First-principles data

- monoclinic lithium nitridoborate, holes: HSE06+SOC Seebeck coefficient at 600 K and a carrier concentration of 1e+18 cm⁻³ 723 μV/K, Seebeck coefficient at 600 K and a carrier concentration of 1e+19 cm⁻³ 525 μV/K, Seebeck coefficient at 600 K and a carrier concentration of 1e+20 cm⁻³ 328 μV/K, Seebeck coefficient at 600 K and a carrier concentration of 1e+21 cm⁻³ 144 μV/K
- LaTe3 (Cmcm), electrons: r²SCAN+SOC (remark: The undoped crystal's own electrons and holes change the coefficient by 10 μV/K or more up to 10²¹ per cm³ at 300 K, up to 10²¹ at 600 K and up to 10²¹ at 900 K, and the second set's often at heavier doping and lower temperature too. Those values hang on the overlap, and on giving electrons and holes the same relaxation time. r2SCAN can close a real gap. HSE06 gives these bands no gap) Seebeck coefficient at 600 K and a carrier concentration of 1e+18 cm⁻³ -4 μV/K, Seebeck coefficient at 600 K and a carrier concentration of 1e+19 cm⁻³ -4 μV/K, Seebeck coefficient at 600 K and a carrier concentration of 1e+20 cm⁻³ -4 μV/K
- Ir3Ge7 (Im-3m), electrons: HSE06+SOC Seebeck coefficient at 600 K and a carrier concentration of 1e+18 cm⁻³ 50 μV/K, Seebeck coefficient at 600 K and a carrier concentration of 1e+19 cm⁻³ 49 μV/K, Seebeck coefficient at 600 K and a carrier concentration of 1e+20 cm⁻³ 37 μV/K, Seebeck coefficient at 600 K and a carrier concentration of 1e+21 cm⁻³ -42 μV/K
- Ca<sub>5</sub>Te<sub>4</sub>S (Immm), holes: HSE06+SOC Seebeck coefficient at 600 K and a carrier concentration of 1e+18 cm⁻³ 488 μV/K, Seebeck coefficient at 600 K and a carrier concentration of 1e+19 cm⁻³ 295 μV/K, Seebeck coefficient at 600 K and a carrier concentration of 1e+20 cm⁻³ 137 μV/K, Seebeck coefficient at 600 K and a carrier concentration of 1e+21 cm⁻³ 44 μV/K
- rutile-type calcium chloride, CB electrons: HSE06+SOC Seebeck coefficient at 600 K and a carrier concentration of 1e+18 cm⁻³ -603 μV/K, Seebeck coefficient at 600 K and a carrier concentration of 1e+19 cm⁻³ -406 μV/K, Seebeck coefficient at 600 K and a carrier concentration of 1e+20 cm⁻³ -217 μV/K, Seebeck coefficient at 600 K and a carrier concentration of 1e+21 cm⁻³ -92 μV/K
- lanthanum vanadate (P4/nbm), holes: r²SCAN+SOC Seebeck coefficient at 600 K and a carrier concentration of 1e+18 cm⁻³ 843 μV/K, Seebeck coefficient at 600 K and a carrier concentration of 1e+19 cm⁻³ 645 μV/K, Seebeck coefficient at 600 K and a carrier concentration of 1e+20 cm⁻³ 446 μV/K, Seebeck coefficient at 600 K and a carrier concentration of 1e+21 cm⁻³ 250 μV/K
- olivine lithium magnesium phosphate, holes: HSE06+SOC Seebeck coefficient at 600 K and a carrier concentration of 1e+18 cm⁻³ 750 μV/K, Seebeck coefficient at 600 K and a carrier concentration of 1e+19 cm⁻³ 552 μV/K, Seebeck coefficient at 600 K and a carrier concentration of 1e+20 cm⁻³ 356 μV/K, Seebeck coefficient at 600 K and a carrier concentration of 1e+21 cm⁻³ 177 μV/K
- Al<sub>2</sub>GeSe (I-42d), holes: HSE06+SOC Seebeck coefficient at 600 K and a carrier concentration of 1e+18 cm⁻³ 711 μV/K, Seebeck coefficient at 600 K and a carrier concentration of 1e+19 cm⁻³ 513 μV/K, Seebeck coefficient at 600 K and a carrier concentration of 1e+20 cm⁻³ 317 μV/K, Seebeck coefficient at 600 K and a carrier concentration of 1e+21 cm⁻³ 135 μV/K
- PdB2O4 (I-42d), holes: r²SCAN+SOC (remark: The undoped crystal's own electrons and holes change the coefficient by 10 μV/K or more up to 10¹⁹ per cm³ at 900 K, and the second set's often at heavier doping and lower temperature too. Those values hang on the gap, and on giving electrons and holes the same relaxation time. r2SCAN usually makes a gap too narrow. HSE06 gives these bands a gap of 2.92 eV; The holes are so heavy that they may hop rather than move in bands, which the calculation assumes) Seebeck coefficient at 600 K and a carrier concentration of 1e+18 cm⁻³ 748 μV/K, Seebeck coefficient at 600 K and a carrier concentration of 1e+19 cm⁻³ 549 μV/K, Seebeck coefficient at 600 K and a carrier concentration of 1e+20 cm⁻³ 351 μV/K, Seebeck coefficient at 600 K and a carrier concentration of 1e+21 cm⁻³ 152 μV/K
- Ba<sub>2</sub>YInTe<sub>5</sub> (Cmc2<sub>1</sub>), CB electrons: HSE06+SOC Seebeck coefficient at 600 K and a carrier concentration of 1e+18 cm⁻³ -466 μV/K, Seebeck coefficient at 600 K and a carrier concentration of 1e+19 cm⁻³ -274 μV/K, Seebeck coefficient at 600 K and a carrier concentration of 1e+20 cm⁻³ -111 μV/K
- sodium hydrogen fluoride (R-3m), holes: r²SCAN+SOC (remark: The holes are so heavy that they may hop rather than move in bands, which the calculation assumes) Seebeck coefficient at 600 K and a carrier concentration of 1e+18 cm⁻³ 922 μV/K, Seebeck coefficient at 600 K and a carrier concentration of 1e+19 cm⁻³ 724 μV/K, Seebeck coefficient at 600 K and a carrier concentration of 1e+20 cm⁻³ 525 μV/K, Seebeck coefficient at 600 K and a carrier concentration of 1e+21 cm⁻³ 328 μV/K
- alpha-RhBi<sub>2</sub>, holes: HSE06+SOC Seebeck coefficient at 600 K and a carrier concentration of 1e+18 cm⁻³ 15 μV/K, Seebeck coefficient at 600 K and a carrier concentration of 1e+19 cm⁻³ 19 μV/K, Seebeck coefficient at 600 K and a carrier concentration of 1e+20 cm⁻³ 57 μV/K, Seebeck coefficient at 600 K and a carrier concentration of 1e+21 cm⁻³ 88 μV/K